r2SCAN+rVV10 predicts that BK₃P₂ (C2/c) has a mean phonon frequency (K) of 106 cm-1, a mean phonon frequency (B) of 577 cm-1 and a mean phonon frequency (P) of 214 cm-1.
DFT (r2SCAN) gives Ag₂CdS₃SiTe (Cm) a mean phonon frequency (Ag) of 69 cm-1, a mean phonon frequency (Cd) of 90 cm-1, a mean phonon frequency (Si) of 360 cm-1, a mean phonon frequency (Te) of 111 cm-1 and a mean phonon frequency (S) of 252 cm-1.
r2SCAN+rVV10 predicts that MgHg2Te3 (Cmc21) has a mean phonon frequency (Mg) of 227 cm-1, a mean phonon frequency (Hg) of 58 cm-1 and a mean phonon frequency (Te) of 104 cm-1.
DFT (r2SCAN) gives fluorite-type PtSn₂ (Fm-3m) a mean phonon frequency (Pt) of 87 cm-1 and a mean phonon frequency (Sn) of 123 cm-1.
DFT (r2SCAN) gives AgBi4F13 (I-4) a mean phonon frequency (Ag) of 75 cm-1, a mean phonon frequency (Bi) of 104 cm-1 and a mean phonon frequency (F) of 255 cm-1.
r2SCAN+rVV10 gives CsSe₃Sn (P-1) a mean phonon frequency (Cs) of 53 cm-1, a mean phonon frequency (Sn) of 138 cm-1 and a mean phonon frequency (Se) of 128 cm-1.
r2SCAN+rVV10 predicts that Ca2TeSe (R-3m) has a mean phonon frequency (Ca) of 168 cm-1, a mean phonon frequency (Te) of 99 cm-1 and a mean phonon frequency (Se) of 122 cm-1.
DFT (r2SCAN) predicts that Cu₆P₂Sr (P4/mmm) has a mean phonon frequency (Sr) of 104 cm-1, a mean phonon frequency (Cu) of 149 cm-1 and a mean phonon frequency (P) of 261 cm-1.
DFT (r2SCAN) gives Li2AlO(BO3) (P21/c) a mean phonon frequency (Li) of 416 cm-1, a mean phonon frequency (Al) of 485 cm-1, a mean phonon frequency (B) of 902 cm-1 and a mean phonon frequency (O) of 506 cm-1.
DFT (r2SCAN) gives IrSiY (Pnma) a mean phonon frequency (Y) of 160 cm-1, a mean phonon frequency (Ir) of 109 cm-1 and a mean phonon frequency (Si) of 303 cm-1.
DFT (r2SCAN) gives half-Heusler YPdSb (F-43m) a mean phonon frequency (Y) of 152 cm-1, a mean phonon frequency (Pd) of 116 cm-1 and a mean phonon frequency (Sb) of 127 cm-1.